Simulation summary

Co1 Pd3 Ti8 in P4/mmm, +3% biaxial strain parallel to (110); MACE-MPA-0 (machine-learned potential); strain energy Es 13.49 meV atom⁻¹; average in-plane stress (σxx + σyy)/2 (tensile > 0) 4.150 GPa
half-Heusler ScAuSn, -1% uniaxial strain parallel to [001]; DFT-r2SCAN; strain energy Es 0.734 meV atom⁻¹; axial stress under uniaxial loading (tensile positive) -1.024 GPa